{"compound": "KCrS2", "space_group": "R-3m", "method": "PBEsol", "cell volume (hexagonal axes, Z = 3) [Å³]": 235.4}
{"compound": "scheelite-type SrMoO4", "method": "r2SCAN+D4", "cell volume [Å³]": 347.3, "number of formula units Z": 4}